DFT results

Crystal  Space group  Functional  Formation energy from the elements [eV per atom]
Pd2Ag13  P-1  DFT-r2SCAN  -0.04